compound & symmetry & case & method & result \\
\hline
Ga6La4O15 & Ima2 & (100) surface plane, top layer half a layer of O, then GaO2 and, on the other side, top layer half a layer of O, then La2Ga2O5 & r2SCAN meta-GGA & mean surface energy 1.22 J/m²; filled surface states above valence top 0.35 eV; empty surface states below conduction bottom 0.29 eV; mean tensile surface stress averaged over directions -0.4 N/m \\
SnIn3Ba2 & Cm & (20-1) surface plane, top layer Ba, then In and Sn and, on the other side, top layer Ba, then In and In & r2SCAN meta-GGA & mean surface energy 0.47 J/m²; mean tensile surface stress averaged over directions 1.1 N/m \\
NdOs4P12 & Im-3 & (110) surface, ending in half a plane of P over Os2P2 and, on the other side, ending in half a plane of P over P & r2SCAN meta-GGA & mean surface energy 1.74 J/m²; mean tensile surface stress averaged over directions -0.2 N/m \\
BeZnGe2As4 & I-4 & (110) surface, ending in BeGeAs2 over As and, on the other side, ending in As over ZnGe & r2SCAN meta-GGA & mean surface energy 0.80 J/m²; empty surface states below conduction bottom 0.49 eV; mean tensile surface stress averaged over directions 0.7 N/m \\